First-principles data

| Formula | Symmetry | Theory | Net magnetic moment [μB per atom] |
|---|---|---|---|
| Sn2Te3 | R-3m | rev-vdW-DF2 | 0.00 |
| PbZnCa | #194 | r2SCAN meta-GGA | 0.00 |
| CuPt2Co | #123 | r2SCAN meta-GGA | 0.67 |
| Ni2Co | #12 | r2SCAN meta-GGA | 1.07 |